Calculated properties

| crystal | symmetry | theory | cell volume V (hexagonal axes) [Å³] | number of formula units Z |
|---|---|---|---|---|
| Cs$_{4}$ZnSb$_{2}$ | #166 | PET-MAD-S 1.6 (machine-learned potential) | 1121 | 3 |